First-principles data

Calculations on TeSe5 in C2 with HSE06+SOC yield a undoped conductivity over relaxation time (900 K) of 0.0043 ×10¹⁸ per Ω m s.